The (100) surface of Ba₂V₂Te₂O₁₁ (P2₁/m) (O (out of VO) termination above O, V (out of VO) and O) was studied in r²SCAN, where its filled surface states above valence top equals 0.81 eV and its tensile surface stress averaged over directions equals -0.1 N/m.